[hybrid HSE06, quasi-harmonic to first order, at constant pressure, with the electrons' part, if any] Ti2Si2O7 (space group C2/m): HSE06 isobaric heat capacity at 300 K = 182 J/(mol K)
[hybrid HSE06, quasi-harmonic to first order, at constant pressure, with the electrons' part, if any] Mn2SiS4 olivine: HSE06 isobaric heat capacity at 300 K = 155.4 J/(mol K)
[hybrid HSE06, quasi-harmonic to first order, at constant pressure, with the electrons' part, if any] GdScO3 (space group Pnma): HSE06 isobaric heat capacity at 300 K = 101.0 J/(mol K)
[hybrid HSE06, quasi-harmonic to first order, at constant pressure, with the electrons' part, if any] ZrV(BO3)2 (space group R-3): HSE06 isobaric heat capacity at 300 K = 158 J/(mol K)
[hybrid HSE06, quasi-harmonic to first order, at constant pressure, with the electrons' part, if any] PrEu2TaO6 (space group P21/c): HSE06 isobaric heat capacity at 300 K = 210 J/(mol K)